Simulation summary

DFT (r2SCAN) predicts that the (011) surface of MgSn2F6 (P21/c) (ending in Sn over F, from the bulk band edges) has a VBM depth below vacuum of 7.15 eV.
hybrid DFT (HSE06) gives the (100) facet of Ba2In2O5 (No. 25) (terminated by In2O3 over Ba2O2, from the bulk band edges) a VBM depth below vacuum of 5.45 eV.
hybrid DFT (HSE06) gives the (21-30) surface of RbNiCl3 (P63/mmc) (ending in Cl over Cl, Rb and Cl, from the bulk band edges) a VBM depth below vacuum of 7.64 eV.
r²SCAN+rVV10 predicts that the (100) facet of Ba4P4Ti (No. 218) (terminated by 2 Ba over 2 P (out of Ba4P2), Ti, Ba4P2, 2 Ba, 2 P, 4 P, 2 Ba, 3 Ti, 2 Ba and 6 P, from the bulk band edges) has a VBM depth below vacuum of 2.42 eV.
r²SCAN+rVV10 predicts that the (001) facet of BiInTe (No. 62) has a VBM depth below vacuum of 5.22 eV.
hybrid DFT (HSE06) gives the (112) facet of CaO4Se (No. 88) (terminated by O over O, O and O, from the bulk band edges) a VBM depth below vacuum of 9.22 eV.
hybrid DFT (HSE06) predicts that the (20-1) facet of As2Ba2O8Pd (No. 12) (terminated by Ba over O, from the bulk band edges) has a VBM depth below vacuum of 5.61 eV.
hybrid DFT (HSE06) gives the (100) facet of MgAgAs-type ErPtSb (terminated by half a plane of Pt over ErSb, from the bulk band edges) (remark: 4f levels left out) a VBM depth below vacuum of 3.93 eV.
hybrid DFT (HSE06) predicts that the (111) facet of GeNi3S4 (No. 5) (terminated by 2 Ni over Ge, from the bulk band edges) has a VBM depth below vacuum of 5.46 eV.
r²SCAN+U gives the (10-10) facet of Al2F9Fe (No. 164) (terminated by half a plane of F over AlF, 2 F and FeF, from the bulk band edges) a VBM depth below vacuum of 11.40 eV.
hybrid DFT (HSE06) predicts that the (010) facet of C16H14CaN2O4 (No. 15) (terminated by 2 O over 2 H and 2 H, from the bulk band edges) has a VBM depth below vacuum of 6.85 eV.
Experiment gives PbTe (Fm-3m) a surface ionisation energy of 5 eV (photoemission threshold). r²SCAN+rVV10 gives the (111) facet of rock-salt PbTe (No. 225) (terminated by half a plane of Te over Pb, from the bulk band edges) a VBM depth below vacuum of 5.20 eV.
DFT (r2SCAN) predicts that the (001) facet of Ag8Al6F32InMo (No. 2) has a VBM depth below vacuum of 4.33 eV.
hybrid DFT (HSE06) gives the (10-1) facet of CoNa4O4 (No. 2) (terminated by Na over NaO, from the bulk band edges) a VBM depth below vacuum of 5.06 eV.
HISS predicts that the (100) facet of AsHLi2Sr (No. 63) (4.2 Å film) has a VBM depth below vacuum of 4.05 eV.
DFT (r2SCAN) predicts that the (100) facet of B2C2Ca (No. 140) (5.3 Å film) has a VBM depth below vacuum of 4.85 eV.